yttrium orthoaluminate (100) (Pnma)/dicalcium silicide (011) (Pnma) junction by r²SCAN+rVV10 => work of separation 1.42 J m⁻², shortest film–substrate distance 2.18 Å, interface dipole potential step ΔV 0.13 eV
niobium nitride (100) (Fm-3m)/silicon nitride (10-10) (P63/m) junction by r²SCAN+rVV10 (remark: this method failed a lab check: work of separation) => work of separation 2.16 J m⁻²
TmNiSb(110) (F-43m)/aluminum antimonide (110) (F-43m) junction by r²SCAN+rVV10 => work of separation 1.97 J m⁻², shortest film–substrate distance 2.66 Å, interface dipole potential step ΔV -0.316 eV
tetrairon nitride (110) (Pm-3m)/Ga2AsP(100) (P-4m2) [zincblende (110)] junction by r²SCAN+rVV10 (remark: this method failed a lab check: work of separation) => work of separation 2.14 J m⁻²
hafnium nitride (100) (Fm-3m)/molybdenum diselenide (0001) (P63/mmc) junction by r²SCAN+rVV10 (remark: this method failed a lab check: work of separation) => work of separation 1.00 J m⁻²
titanium nitride (100) (Fm-3m)/SrSn2As2(0001) (R-3m) junction, fit 2 by r²SCAN+rVV10 => work of separation 0.563 J m⁻², shortest film–substrate distance 3.01 Å, contact potential difference Φ(TiN) − Φ(SrSn2As2) -0.980 eV
potassium(110)/baddeleyite-structured zirconia(111) interface by r²SCAN+rVV10 (remark: this method failed a lab check: a work of adhesion's change between two substrates) => work of separation 0.39 J m⁻², work of adhesion (capped at twice the metal surface energy) 0.26 J m⁻², θc 0 degrees
praseodymium dihydride (111) (Fm-3m)/CaGeN2(101) (I-42d) junction, fit 2 by r²SCAN+rVV10 (remark: this method failed a lab check: work of separation) => work of separation 1.62 J m⁻²
lithium(100) (Im-3m)/tantalum disilicide (0001) (P6422) junction by r²SCAN+rVV10 => work of separation 1.87 J m⁻², shortest film–substrate distance 2.35 Å, contact potential difference Φ(Li) − Φ(TaSi2) -1.20 eV
indium monoselenide (0001) (P-6m2)/lead sulfide (111) (Fm-3m) junction by r²SCAN+rVV10 => work of separation 0.27 J m⁻², shortest film–substrate distance 3.51 Å, interface dipole potential step ΔV 0.66 eV
Pm-3n V3Sb(111) on Fd-3m Ge(111) by r²SCAN+rVV10 (remark: this method failed a lab check: work of separation) => work of separation 3.47 J m⁻²
Zr3Al3C5(0001) (P63/mmc)/lanthanum monotelluride (100) (Fm-3m) junction by r²SCAN+rVV10 => work of separation 1.56 J m⁻², shortest film–substrate distance 2.55 Å, contact potential difference Φ(Zr3Al3C5) − Φ(LaTe) 1.67 eV